First-principles data

Within HSE06+SOC, holes in CdIn2SnAs4 (I-42m) is found to have a largest ratio of power factor to scattering time at 300 K with a thermopower of at least 100 μV/K in magnitude of 5.2 ×10¹⁰ W/(m K² s) and a largest ratio of power factor to scattering time at 600 K with a thermopower of at least 100 μV/K in magnitude of 24 ×10¹⁰ W/(m K² s).

a film of Ni (111) on Cs₂PbCl₆ (111) was studied in r2SCAN+rVV10, where its d_min (film–substrate) equals 2.32 angstrom and its interface dipole (ID) equals -0.23 eV.

the barium gold zinc antimonide Ba₂Au₃ZnSb₄ (P4̄m2) was studied in r2SCAN+rVV10, where its mass density equals 8.95 g/cm³.

Within r2SCAN+U, PbFeO4 (P2/c) is found to have a ΔE_hull of 117 meV/atom, a mass density of 7.84 g/cm³ and a formation energy E_f calculated with spin–orbit coupling (SOC) of -1.081 eV atom⁻¹.

the silver rhodium sulfide AgRhS₂ (P2₁/m) was studied in r2SCAN+SOC (remark: The undoped crystal's own electrons and holes change the coefficient by 10 μV/K or more up to 10¹⁸ per cm³ at 600 K and up to 10¹⁹ at 900 K, and the second set's often at heavier doping and lower temperature too. Those values, of which some even have their sign reversed, hang on the gap, and on giving electrons and holes the same relaxation time. r2SCAN usually makes a gap too narrow. HSE06 gives these bands a gap of 1.62 eV), where its 600 K conductivity-to-relaxation-time ratio (undoped) equals 0.0049 ×10¹⁸ per Ω m s and its 900 K conductivity-to-relaxation-time ratio (undoped) equals 0.15 ×10¹⁸ per Ω m s.

Within DFT (PBEsol), the molybdenum chromium palladium nitride Mo₂CrPdN (P4/mmm) is found to have an electronic DOS in a window of about ±0.2 eV centered on the Fermi energy of 0.959 states/eV per atom, a spin polarization near the Fermi level of 2.19 %, a maximum atom-resolved spin moment of 0.693 μ_B, a MAE (positive for easy axis) of -0.038 meV/atom, a Ku of -0.481 MJ/m³ and an orbital moment m_orb of the most strongly magnetic element of -0.009 μ_B.

A (101̄0) slab of BaSb₂O₆ (P3̄1m) (top layer a half-occupied layer of BaO₂, then Sb, from the bulk band edges) was studied in HSE06 hybrid DFT, where its surface ionisation energy equals 7.7 eV.

Within r2SCAN with spin-orbit coupling in second variation, the tungsten manganese boride W₂MnB₄ (Immm) is found to have a r2SCAN m_orb at the site with the largest local moment of 0.028 μ_B.